First-principles data

When InGa2Te3 in C2/m is calculated with r2SCAN+rVV10 and r2SCAN, the Frohlich constant for electrons is 0.311, the binding energy of the electron polaron is 6.5 meV, the electron polaron mass is 0.28 m_e and the averaged LO-phonon energy ELO is 21 meV. We ran r2SCAN+rVV10 and r2SCAN on C₂H₆KN₄O₄P in Fdd2 and found that its Frohlich constant for electrons is 11.8 and its averaged LO-phonon energy ELO is 54 meV. When LiLa₂HO₃ in Immm is calculated with DFT-r2SCAN, the Frohlich constant for electrons is 2.15, the binding energy of the electron polaron is 146 meV, the electron polaron mass is 1.1 m_e, the Fröhlich polaron coupling constant for holes is 2.97, the hole polaron binding energy is 207 meV and the hole-polaron mass m_pol is 2.6 m_e. When ZnIn₂GeN₄ in I4̄2m is calculated with DFT-r2SCAN, the Frohlich constant for electrons is 0.265, the binding energy of the electron polaron is 20 meV, the electron polaron mass is 0.10 m_e, the Fröhlich polaron coupling constant for holes is 0.785, the hole polaron binding energy is 58 meV and the averaged LO-phonon energy ELO is 73 meV. We ran DFT-r2SCAN on NaBH₄ in P4₂/nmc and found that its Frohlich constant for electrons is 3.64, its binding energy of the electron polaron is 151 meV, its electron polaron mass is 1.3 m_e, its Fröhlich polaron coupling constant for holes is 6.80 and its averaged LO-phonon energy ELO is 39 meV. When Hg₃Se₂Cl₂ in I2₁3 is calculated with r2SCAN+rVV10 and r2SCAN, the Frohlich constant for electrons is 1.75, the binding energy of the electron polaron is 31 meV, the electron polaron mass is 0.42 m_e, the Fröhlich polaron coupling constant for holes is 4.93, the hole polaron binding energy is 91 meV and the averaged LO-phonon energy ELO is 17 meV. We ran DFT-r2SCAN on Pr2Be2GeO7 in P-421m and found that its Frohlich constant for electrons is 1.96, its binding energy of the electron polaron is 138 meV, its electron polaron mass is 0.77 m_e, its Fröhlich polaron coupling constant for holes is 5.39, its hole polaron binding energy is 401 meV and its hole-polaron mass m_pol is 20 m_e. When BiCuO₂ in P2₁/m is calculated with r2SCAN+rVV10 and r2SCAN, the Frohlich constant for electrons is 1.37, the binding energy of the electron polaron is 52 meV, the electron polaron mass is 0.55 m_e, the Fröhlich polaron coupling constant for holes is 2.69, the hole polaron binding energy is 104 meV and the hole-polaron mass m_pol is 2.9 m_e.